Simulation summary

Task: estimate the PBEsol result for GaAl4N5 [R3m, no. 160].
Answer: volume of the conventional unit cell (hexagonal axes) 319.9 Å³ and number of formula units Z 3

Q: What does r²SCAN give for SrTbF5 [P2_1/c, no. 14]?
A: The volume of the unit cell (Z = 4) is 381.6 Å³.

Q: What does PET-MAD-S 1.6 (machine-learned potential) give for LiIrIn2 [Fm-3m, no. 225]?
A: The volume of the conventional unit cell (16 atoms) is 271.6 Å³.

Q: What does MACE-MPA-0 (machine-learned potential) give for Be3HgTe4 [P-43m, no. 215]?
A: The conventional cell volume is 208.0 Å³ and the number of atoms in the cell is 8.

Task: estimate the PBEsol result for Ca2RhNiZn [Imm2, no. 44].
Answer: cell volume V (Z = 2) 190.0 Å³

Q: What does PBEsol give for In4NSb3 [Pmm2, no. 25]?
A: The unit-cell volume (Z = 1) is 228.4 Å³.

Task: estimate the MACE-MPA-0 (machine-learned potential) result for MnCoNi4 [Pmmm, no. 47].
Answer: volume of the unit cell (Z = 1) 67.58 Å³

Task: estimate the CHGNet 0.3.0 (machine-learned potential) result for HfWO4 [Cmmm, no. 65].
Answer: unit cell volume (12 atoms) 152.3 Å³ and volume per atom 12.69 Å³

Task: estimate the PET-OMat-S (machine-learned potential) result for Au2HgSiS2Se2 [C2, no. 5].
Answer: volume of the conventional unit cell (16 atoms) 459.6 Å³

Task: estimate the r2SCAN0 result for NaLi(BF4)2 [C2/m].
Answer: unit-cell volume 264.7 Å³ and number of formula units Z 2

Task: estimate the r²SCAN result for Li2MnPuSe4 [P2/m, no. 10].
Answer: unit cell volume 174.2 Å³ and number of atoms in the cell 8

Q: What does non-SCC DFTB (tight binding) give for SiO2 [Fddd, no. 70]?
A: The unit cell volume is 627.3 Å³ and the number of formula units Z is 16.

Q: What does r2SCAN+U give for MnInPO4 [Pna21]?
A: The unit cell volume (28 atoms) is 431.8 Å³.

Q: What does PBEsol give for Zr2VRe [R-3m]?
A: The cell volume V (hexagonal axes) is 212.7 Å³ and the number of atoms in the cell is 12.

Task: estimate the r²SCAN result for ErB2C2 [P4/mbm].
Answer: cell volume V 98.90 Å³ and number of formula units Z 2

Q: What does optPBE-vdW give for Hf6Nb2CrIn3 [Cmmm, no. 65]?
A: The unit cell volume (Z = 2) is 494.2 Å³ and the volume per atom is 20.59 Å³.

Q: What does rSCAN give for LuNi2B2C [I4/mmm, no. 139]?
A: The unit cell volume (12 atoms) is 124.8 Å³ and the volume per atom is 10.40 Å³.

Q: What does HSE06 give for CsRbLu2O4 [P63/mmc]?
A: The conventional cell volume is 272.8 Å³ and the number of formula units Z is 2.

Task: estimate the vdW-DF3-opt1 result for AgRhF4 [Cmmm, no. 65].
Answer: unit cell volume 173.6 Å³ and number of atoms in the cell 12

Q: What does r²SCAN give for KYb(BH4)4 [C2/c]?
A: The volume of the unit cell (88 atoms) is 990.0 Å³.

Task: estimate the r²SCAN result for AgZn2AlSe4 [Pm, no. 6].
Answer: unit cell volume 190.9 Å³ and number of formula units Z 1

Task: estimate the PET-MAD-S 1.6 (machine-learned potential) result for ScHf5 [P-62m, no. 189].
Answer: unit cell volume 136.4 Å³ and number of formula units Z 1

Q: What does r²SCAN give for KBi2 [Fd-3m, no. 227]?
A: The unit cell volume (Z = 8) is 868.5 Å³.

Task: estimate the HSE06 result for Sr7Mn4GaSb4O24 [P1, no. 1].
Answer: volume of the conventional unit cell (Z = 1) 507.6 Å³

Task: estimate the PBEsol result for KAuCl4 [P2_1/c, no. 14].
Answer: unit cell volume 667.3 Å³ and number of atoms in the cell 24

Q: What does optB88-vdW give for HfZr3AlN3 [P-6m2]?
A: The volume of the unit cell (Z = 2) is 228.5 Å³ and the volume per atom is 14.28 Å³.

Task: estimate the PBE result for HfZr3O8 [I-42m, no. 121].
Answer: unit-cell volume 547.6 Å³, number of formula units Z 4 and volume per atom 11.41 Å³

Task: estimate the HSE06 result for YScO2Te [Cmmm, no. 65].
Answer: volume of the conventional unit cell (Z = 4) 354.6 Å³

Task: estimate the r²SCAN result for Hf2RuIr [Fm-3m, no. 225].
Answer: unit cell volume (16 atoms) 274.6 Å³

Task: estimate the r2SCAN+rVV10 result for CdI2-type TiTe2.
Answer: unit-cell volume (3 atoms) 81.96 Å³

Task: estimate the r2SCAN+rVV10 result for OsW2Te4 [P1, no. 1].
Answer: unit cell volume (14 atoms) 355.3 Å³

Task: estimate the PBEsol result for FrLiCuPo2 [I-4m2, no. 119].
Answer: unit-cell volume 310.8 Å³, number of formula units Z 2 and volume per atom 31.08 Å³